HSE run on ordered Ba0.5Sr0.5Al2O4 in P1, #1 finished: calculated band gap = 5.9 eV
r²SCAN run on ScHf2Ir3 in P4/mmm, #123 finished: volume-normalised absorption cross-section of a small spherical particle in water over 400–700 nm = 15 μm²/μm³, volume-normalised absorption cross-section of a small spherical particle in water over 700–1350 nm = 5.5 μm²/μm³
r²SCAN run on Dy3Ir3Ga8 in Immm, #71 finished: volume-normalised absorption cross-section of a small spherical particle in water over 400–700 nm = 12 μm²/μm³, volume-normalised absorption cross-section of a small spherical particle in water over 700–1350 nm = 5.6 μm²/μm³
HSE run on Mn2O2(BO3) in Cmcm (remark: the magnetic order is undecided) finished: maximum local moment m_max = 3.08 μ_B, saturation magnetic polarisation J_s = 1.05 T, min(E_non-FM) − E_FM = 10 meV per magnetic atom
r²SCAN run on SrNi2IrGa4 in R-3m, #166 finished: strontium 4d density of states at the Fermi energy per eV per strontium atom = 0.29, nickel 3d density of states at the Fermi energy per eV per nickel atom = 0.60, iridium 5d density of states at the Fermi energy per eV per iridium atom = 0.51, gallium 4s density of states at the Fermi energy per eV per gallium atom = 0.066, gallium 4p density of states at the Fermi energy per eV per gallium atom = 0.26
LDA run on ordered Ta0.5Nb0.5Co3 in P4/mmm, #123 finished: atomic volume = 11 Å³/atom
r²SCAN run on ScRuAl4 in Pmma, #51 finished: CIELAB lightness L* = 78, a* = 2, b* (CIELAB color) = 5, C* = 5
HSE run on Na2MgMn2O6 in R-3, #148 finished: largest sphere-integrated Mn moment magnitude = 2.68 μ_B
r²SCAN with HSE06 band edges run on beta-NaFeO2-type CdGeN2, hydrogen interstitial defect (H_i), in the growth that favours it most finished: formation energy E_f of the defect with charge +1 for a Fermi level at the top of the valence band = -0.80 eV, formation energy E_f of the defect with charge 0 for a Fermi level at the top of the valence band = 1.45 eV
r²SCAN with HSE06 band edges run on BaTaF7 in Pa-3, S on F's site, site 24d at 0.05 0.12 0.26 (remark: further charges may be stable) finished: E(+3/+1) - E_VBM = 3.13 eV, E_CBM - E(+3/+1) = 4.93 eV, E(+1/0) - E_VBM = 3.73 eV, E_CBM - E(+1/0) = 4.33 eV, E(0/-1) - E_VBM = 4.86 eV, E_CBM - E(0/-1) = 3.20 eV
r²SCAN+rVV10 run on Fd-3m YIr2(111) on I4/mmm WSi2(110) finished: work of separation = 3.98 J m-2, shortest interatomic distance across the interface = 2.38 Å, interfacial contact potential = -0.76 eV
r²SCAN run on Rb3IO4 in Imm2 finished: distance to the convex hull = 77 meV atom⁻¹, cohesive energy of the solid = 3.07 eV atom⁻¹, mass per unit volume = 4.26 g/cm3, SOC-corrected formation energy = -1.204 eV atom⁻¹